* Ti4RhCu3 (P4mm): mBEEF unit cell volume 114.0 Å³, number of formula units Z 1, volume per atom 14.25 Å³
* WO3 (tungsten trioxide) (P21/c): r2SCAN+U unit cell volume 211.7 Å³, number of atoms in the cell 16
* NbS2 (P63/mmc): rVV10 unit cell volume (Z = 4) 236.7 Å³
* Co7Ni (Fm-3m): r2SCAN unit cell volume (32 atoms) 344.3 Å³, volume per atom 10.76 Å³